Simulation summary

* BaAuAg (C2/m, #12), -2.25% uniaxial strain along [100]: DFT-r2SCAN longest Au–neighbour distance in the first coordination sphere 2.857 Å, mean lateral strain ε_lat 0.526 %